DFT results

FeTlFr2F6 (Fm-3m, no. 225) was studied in r2SCAN+U, where its electron density of states mass equals 43 m_e, its effective density of conduction states at 300 K equals 7.2e+21 per cm³, its distance to the next conduction band of its spin equals 0.00 eV, its hole mass equals 1.3 m_e, its hole density of states mass equals 2.5 m_e and its effective density of valence states at 300 K equals 1e+20 per cm³.